## FGe6Sr10 (I-42m, tetragonal)
DFT (r2SCAN) results
unit-cell volume (34 atoms): 1038 Å³
volume per atom: 30.54 Å³

## AlLuO3 (P-3m1, trigonal)
DFT-PBE results
unit cell volume (Z = 2): 109.2 Å³

## CdMg2Te3 (Cmc21, orthorhombic)
DFT (r2SCAN) results
conventional cell volume (24 atoms): 822.7 Å³

## Cu4PbSiS4Se2 (Cm)
DFT-PBEsol results
volume of the conventional unit cell: 474.5 Å³
number of formula units Z: 2
volume per atom: 19.77 Å³

## Ca2FGa2GeInO12Si2 (P21/m, monoclinic)
DFT (r2SCAN) results
unit cell volume: 497.7 Å³
number of formula units Z: 2

## Au3Bi2In (I4/mmm, tetragonal)
hybrid DFT (HSE06) results
unit-cell volume: 300.0 Å³
number of atoms in the cell: 12

## F2O3Pt2 (C2/c, monoclinic)
DFT (r2SCAN) results
cell volume V (28 atoms): 309.1 Å³

## AlCuMg2Se4 (I-4, tetragonal)
r²SCANh results
unit cell volume (16 atoms): 381.0 Å³

## Ca3Fe2Ge4O14 (P321, trigonal)
PBE+U results
cell volume V: 292.8 Å³
number of atoms in the cell: 23

## AlGaSb2 (Cm, monoclinic)
PET-MAD-S 1.6 (machine-learned potential) results
cell volume V: 192.8 Å³
number of atoms in the cell: 8
volume per atom: 24.11 Å³

## MgO9V8 (Pmmn, orthorhombic)
DFT (r2SCAN) results
volume of the conventional unit cell: 350.6 Å³
number of atoms in the cell: 36

## Al2Cu2SeTe3 (C2, monoclinic)
SOGGA results
volume of the unit cell: 402.0 Å³
number of atoms in the cell: 16

## FFeO3Ti (P21, monoclinic)
r²SCAN+U results
volume of the unit cell: 129.7 Å³
number of formula units Z: 2
volume per atom: 10.81 Å³

## AlAu6Si (C2, monoclinic)
DFT (r2SCAN) results
volume of the unit cell: 841.9 Å³
number of formula units Z: 6

## HfTa2Se4S2 (Pm)
r²SCAN+rVV10 results
volume of the conventional unit cell (Z = 2): 402.5 Å³
volume per atom: 22.36 Å³

## AlO6TiV (P42nm, tetragonal)
DFT (r2SCAN) results
cell volume V: 173.9 Å³
number of formula units Z: 2

## HfZr2S6 (I4/mmm)
MACE-MPA-0 (machine-learned potential) results
cell volume (18 atoms): 366.7 Å³

## CuIrSc2 (Immm, orthorhombic)
DFT (r2SCAN) results
cell volume (Z = 2): 133.8 Å³

## Ge3MoSiTi (C2, monoclinic)
DFT (r2SCAN) results
volume of the conventional unit cell: 180.4 Å³
number of formula units Z: 2

## C2CsKN2S2 (P1, triclinic)
DFT (r2SCAN) results
unit cell volume: 197.6 Å³
number of formula units Z: 1
volume per atom: 24.70 Å³

## MgFe2PdO6 (R3)
r²SCAN+U results
volume of the conventional unit cell (hexagonal axes, Z = 3): 309.3 Å³

## monoclinic STa6
DFT (r2SCAN) results
unit cell volume (56 atoms): 980.6 Å³
volume per atom: 17.51 Å³

## BiSc2Te6Tl3 (C2/m, monoclinic)
r²SCAN+rVV10 results
cell volume V: 778.3 Å³
number of atoms in the cell: 24

## VTa2NbC4 (Pmmm)
DFT (r2SCAN) results
unit-cell volume: 85.44 Å³
number of formula units Z: 1